Calculations on Mg₃Ag₄ (R-3) with r²SCAN yield a wavelength (dip in reflectance) of 560 nm and a reflectance (dip in reflectance) of 61 %.